First-principles data

Q: What does PBEsol+D3(BJ) give for ordered In0.2Al0.8Sb in Cm, monoclinic?
A: The cell volume V is 587.2 Å³, the number of atoms in the cell is 20 and the volume per atom is 29.36 Å³.

Q: What does PBE+D3(BJ) give for InGaBiI in P63mc?
A: The cell volume V (8 atoms) is 287.4 Å³ and the volume per atom is 35.92 Å³.

Q: What does PBEsol give for A15 V3Si in Pm-3n, cubic?
A: The cell volume V is 100.5 Å³, the number of atoms in the cell is 8 and the volume per atom is 12.56 Å³.

Task: estimate the r2SCAN result for the Fe-Pd-Ag compound FePd5Ag2 in I4/mmm, tetragonal.
Answer: cell volume V 243.5 Å³ and number of atoms in the cell 16